Within PET-OMat-S (machine-learned potential), the (100) surface of NiPt$_{2}$Fe (I$\bar{4}$m2, no. 119) (7.4 Å film) is found to have a surface energy γ of 2.10 J/m^2. Within r2SCAN+U, the (10$\bar{2}$) surface of BaFe$_{2}$Se$_{4}$O$_{12}$ (P2/c, no. 13) (terminated by half a plane of Fe over Se) is found to have a surface energy γ of 0.42 J/m^2. Within r²SCAN, the (110) surface of famatinite Cu$_{3}$SbS$_{4}$ (I$\bar{4}$2m, no. 121) is found to have a surface energy γ of 0.34 J/m^2. Within r²SCAN, the (201) surface of Ni$_{14}$FeTi (P4/mmm, no. 123) is found to have a surface energy γ of 2.43 J/m^2. The (110) surface of iron digermanide (Fm$\bar{3}$m, no. 225) (terminated by half a plane of FeGe$_{2}$ over FeGe$_{2}$) was studied in r²SCAN, where its surface energy γ equals 0.83 J/m^2. The (001) surface of BeMgTe$_{2}$ (I$\bar{4}$2d, no. 122) was studied in r2SCAN+rVV10, where its surface energy γ equals 0.67 J/m^2. Within r2SCAN+rVV10, the (10$\bar{2}$) surface of stannous monofluorophosphate (P2$_{1}$/c, no. 14) (terminated by F (out of OF) over O (out of OF) and O) is found to have a surface energy γ of 0.37 J/m^2. Within r²SCAN, the (210) surface of orthorhombic magnesium germanium nitride is found to have a surface energy γ of 2.01 J/m^2.